Task: estimate the r²SCAN result for Np3P4 (I-43d).
Answer: cohesion energy 5.04 eV per atom, ρ$_{calc}$ 9.68 g/cm3 and DFT+SOC formation energy -1.245 eV per atom

Q: What does r²SCAN give for Y$_3$Pd$_4$Ge$_4$ (Immm)?
A: The average volume of yttrium atoms by Bader partitioning is 15.8 Å^3, the average volume of palladium atoms by Bader partitioning is 21.3 Å^3 and the average volume of germanium atoms by Bader partitioning is 20.1 Å^3.

Task: estimate the r²SCAN+rVV10 result for RbBaSb (P6$_3$/mmc).
Answer: formation energy -1.02 eV per atom

Task: estimate the r²SCAN+U result for Fr3Ni2O4 (P21/m).
Answer: volume per atom 20.9 Å^3/atom

Task: estimate the r²SCAN result for ScRu$_2$In (Fm-3m).
Answer: theoretical VBM–CBM gap 0.00 eV

Q: What does GGA-PBEsol give for Cd$_2$Sc$_2$O$_5$ (R3m) (remark: without LO-TO splitting)?
A: The highest-frequency Γ mode without LO–TO splitting is 592 cm^-1.

Task: estimate the r²SCAN result for Mn$_2$CoPt$_8$ (C2/m).
Answer: electric field gradient V$_{zz}$ at Mn -1.80 ×10²¹ V/m², η$_Q$(Mn) 0.15, size of the Mn NMR quadrupolar coupling C$_Q$ 14.4 MHz, highest pure quadrupole resonance frequency of manganese 4.30 MHz and electric field gradient V$_{zz}$ at Co 4.24 ×10²¹ V/m²

Q: What does r²SCAN give for Ca$_3$Cu$_4$Ga$_2$ (C2/m)?
A: The minimum Cu–Ga interatomic distance is 2.46 Å and the minimum Ca–Cu interatomic distance is 2.87 Å.

Task: estimate the HSE result for the (110) surface of beta-WO$_3$ (Pbcn) (top layer WO, then 2 O, from the bulk band edges).
Answer: CBM depth below vacuum 6.63 eV
In the lab, WO3 (P21/c) shows a surface electron affinity of 6.4 eV.

Q: What does GGA-PBEsol give for IrNiGe (P4/nmm)?
A: The lowest Γ-point phonon frequency excluding acoustic modes (imaginary reported as negative) is 67.54 cm^-1, the phonon-limited basal-plane resistivity at 300 K is 79.76 μΩ-cm, the phonon-limited electrical resistivity ρ$_c$ at 300 K is 62.55 μΩ-cm, the total EPC strength λ is 0.773 and the electron MFP at 300 K is 1.593 nm.

Task: estimate the BEEF-vdW result for Au$_5$In$_2$Sn$_2$ (P-3m1) (pressure: 2 GPa) (remark: doubtful).
Answer: density of states within about 0.2 eV of the Fermi energy 0.347 states/eV per atom

Task: estimate the HSE06 + spin-orbit coupling result for CaSn$_2$Se$_3$ (Immm).
Answer: S (undoped, 600 K) 52 uV/K and S (undoped, 900 K) 31 uV/K

Task: estimate the r²SCAN + spin-orbit coupling result for DyCuGe (P6$_3$mc) (remark: The undoped crystal's own electrons and holes change the coefficient by 10 μV/K or more up to 10²¹ per cm³ at 300 K, up to 10²¹ at 600 K and up to 10²¹ at 900 K, and the second set's often at heavier doping and lower temperature too. Those values, of which some even have their sign reversed, hang on the overlap, and on giving electrons and holes the same relaxation time. r2SCAN can close a real gap. In the DFT code and without spin-orbit coupling, HSE06 gives these bands no gap).
Answer: intrinsic S$_{aa}$(300 K) -21 uV/K, intrinsic S$_{aa}$(600 K) -34 uV/K, intrinsic S$_{aa}$(900 K) -36 uV/K, undoped c-axis Seebeck coefficient at 300 K 8 uV/K, undoped c-axis Seebeck coefficient at 600 K 13 uV/K and undoped c-axis Seebeck coefficient at 900 K 11 uV/K

Task: estimate the r²SCAN result for Cs$_2$BO$_3$ (P6$_3$/mmc).
Answer: formation energy -1.98 eV per atom

Task: estimate the r²SCAN result for the (221) surface of Co3Pt5 (Cmmm) (ending in Co3Pt5 over Co3Pt5).
Answer: on-site magnetic moment μ of the outermost Pt atoms 0.30 Bohr magnetons and on-site magnetic moment μ of the outermost Co atoms 2.25 Bohr magnetons

Task: estimate the r²SCAN+rVV10 result for rhombohedral BaTiO$_3$(11-20)/Li$_3$N(10-10).
Answer: shortest interatomic distance across the interface 1.89 Å